Calculated properties

Sr2TeF2 (P-3m1), gap: HSE06, wavelength: 589, thickness: 500 / r2SCAN with independent particles and HSE06's gap, at 589 nm / sub-direct-gap refractive index n(589 nm) 2.02 / double refraction at 589 nm (if that is longer than the direct-gap wavelength) 0.058
Ta2O3Cl3 (P4/mmm), gap: G0W0, wavelength: 589, thickness: 500 / r2SCAN with independent particles and G0W0's gap, at 589 nm / sub-direct-gap refractive index n(589 nm) 1.78 / double refraction at 589 nm (if that is longer than the direct-gap wavelength) 0.022